DFT results

LaFeNi8Ge4 in Fmm2
functional: DFT (r2SCAN)
shear modulus: 53 GPa
Young's modulus: 142 GPa

FrSF₅ in No. 62
functional: DFT (r2SCAN)
principal component of the electric field gradient at the francium site: 7.88 ×10²¹ V/m²
asymmetry parameter η of the Fr EFG tensor: 0.72
principal component of the electric field gradient at the sulfur site: -13.8 ×10²¹ V/m²
asymmetry parameter η of the S EFG tensor: 0.00
magnitude of CQ(S): 23.1 MHz
frequency of the uppermost S NQR line: 11.6 MHz

YAgS2 in P3m1
functional: DFT (r2SCAN)
high-frequency dielectric constant: 6.20
lattice contribution to the permittivity ε_latt: 7.17
refractive index: 2.49
optical anisotropy Δn: 0.004
reflectance in the transparent region below the gap: 0.182
electronic part of the polarisability (αel): 14.1 Å³ per formula unit

BiPuO₄ in No. 141
functional: r2SCAN+U
volume-normalised absorption cross-section of a small spherical particle in water over 400–700 nm: 10 μm²/μm³
volume-normalised absorption cross-section of a small spherical particle in water over 700–1350 nm: 12 μm²/μm³

ZnMnSnO₄ in No. 91, calculated at 300 K
functional: r2SCAN+U
κL along a in a single 100 nm grain: 3.3 W/(m K)
κL ∥ b (within one 100 nm grain): 3.3 W/(m K)
intragrain lattice thermal conductivity along c for a grain size of 100 nm: 3.7 W/(m K)

Mn6FeCo in P4/mmm
functional: DFT (r2SCAN)
ħω_p (intraband, unscreened): 2.86 eV
minimum unscreened plasma energy over polarizations: 2.51 eV
lowest-energy plasmon: 14.09 eV
solar absorptance αs (opaque): 42 %
fraction of daylight transmitted by a 10-nm-thick film: 16 %
width of the hyperbolic region: 0.00 eV

CsCe₂S₆ in No. 38
functional: r2SCAN+rVV10
Ce-5d N(EF) per eV per Ce atom: 0.041
Ce-4f N(EF) per eV per Ce atom: 2.27
S-3p N(EF) per eV per S atom: 0.013

InGaCrF₆ in No. 5, calculated at 300 K
functional: r2SCAN+U
κL along a in a single 100 nm grain: 0.79 W/(m K)
κL ∥ b (within one 100 nm grain): 0.91 W/(m K)
intragrain lattice thermal conductivity along c for a grain size of 100 nm: 0.44 W/(m K)